Simulation summary

Zr3AlC (Cmcm) by r2SCAN => M_tot 0.00 μB per formula unit
Co2Ta (#227) by r2SCAN => magnetic moment 3.13 μB per formula unit
Mg2CdAs2 (P3m1) by r²SCAN+rVV10 => total magnetic moment per formula unit 0.00 μB
Ga3RhTi (#221) by r2SCAN => magnetic moment 0.00 μB per formula unit
B2CeCo3 (#191) by rVV10 => net moment per formula unit 0.00 μB
O5Sr2Y2 (#64) by HSE06 => total magnetic moment 0.00 μB per formula unit
BiRbS2 (#166) by r²SCAN+rVV10 => net magnetic moment 0.00 μB per formula unit
AgAlAs4Si2 (#121) by r2SCAN => magnetic moment per formula unit 0.00 μB
Fe3NPt (#221) by r2SCAN => total spin moment 8.79 μB per formula unit
Al4C4Si (#186) by r2SCAN => magnetic moment 0.00 μB/formula unit
YZrS2 (P63/mmc) by r2SCAN => magnetic moment 0.00 μB/formula unit
FeNiF4 (Cmmm) by optB88-vdW => total spin moment per formula unit 2.31 μB
HfLu2O4S (#38) by r2SCAN => magnetic moment 0.00 μB per formula unit
Mn2C (I4/mcm) by r2SCAN (remark: another spin order may be lower) => net moment per formula unit 5.05 μB
chalcopyrite CGSe (#122) by r²SCAN+rVV10 => magnetic moment 0.00 μB/formula unit
As2KNiV (#119) by PBE => net moment 0.00 μB/formula unit
CMo2N2Ti (#156) by mBEEF (remark: another spin order may be lower) => total spin moment per formula unit 0.51 μB
Ca2MnO6Ti (#123) by WC (remark: another spin order may be lower) => net magnetic moment 3.0 μB per formula unit
GeO4Ti (#152) by HSE06 => magnetic moment per formula unit 0.00 μB
BeCu2SnTe4 (#82) by HSE06 => net magnetic moment 0.00 μB/formula unit
Ba4Ga2H2Li2P4S2Sr (#7) by r2SCAN => total spin moment per formula unit 0.00 μB
TaS2 (C2/m) by optB86b-vdW => total spin moment 0.00 μB/formula unit
pyrite-type NiSe2 (Pa-3) by vdW-DF-cx => magnetic moment per formula unit 0.00 μB
Ba3InSb4Y (#19) by HSE06 => net magnetic moment 0.00 μB per formula unit
Cl6Li2Re (#148) by PBEsol+SOC (remark: other calculations of this phase find no net moment) => M_tot 2.88 μB per formula unit
KMn2Sb2 (#139) by r2SCAN => total magnetic moment 0.00 μB/formula unit
Cl6PoV (#146) by r²SCAN+U => total magnetic moment 0.00 μB/formula unit
AsGeLa4Te2 (#10) by r2SCAN => M_tot 0.00 μB per formula unit
defect chalcopyrite CdGa2Se4 (I-4) by HSE06+D3 => net magnetic moment 0.00 μB/formula unit
CaPd8 (#139) by r2SCAN => magnetic moment per formula unit 0.00 μB
BKO4Si (#174) by r2SCAN => M_tot per f.u. 0.00 μB
Ag4CuGe8Na19Se28 (#1) by HSEsol => magnetic moment 0.00 μB per formula unit